Computed values

EAM (force field) predicts that Ni7 Pd2 Pt2 (C2/m) has a volume of the conventional unit cell of 268.3 Å³ and a number of formula units Z of 2.